DFT results

Within r²SCAN+rVV10, SnNbSe2 in P-6m2 is found to have a volume of the conventional unit cell (4 atoms) of 93.52 Å³ and a volume per atom of 23.38 Å³.

Within rigid-ion Morse (force field), ZrTi2GeO8 in Pmmm is found to have a cell volume V of 130.1 Å³ and a number of atoms in the cell of 12.

Within r²SCAN, Fe3Zn in Fm-3m is found to have a cell volume V (Z = 4) of 194.4 Å³ and a volume per atom of 12.15 Å³.

V2Ta3C5 in C2/m was studied in r²SCAN, where its unit cell volume (Z = 2) equals 208.0 Å³.